{"formula": "BeZn3Se4", "sg": "R3m, No. 160", "xc": "PET-OMat-S (machine-learned potential)", "cell volume (hexagonal axes) [Å³]": 529.2, "number of formula units Z": 3}
{"formula": "CaMg4Y", "sg": "P-6m2, No. 187", "xc": "GGA-PBEsol", "cell volume [Å³]": 316.0, "number of formula units Z": 2}
{"formula": "DyWO4", "sg": "Cmmm, No. 65", "xc": "GGA-PBEsol", "cell volume [Å³]": 155.4, "number of formula units Z": 2}
{"formula": "Lu2ZnC", "sg": "P63/mmc, No. 194", "xc": "PET-OMat-S (machine-learned potential)", "cell volume (8 atoms) [Å³]": 157.9}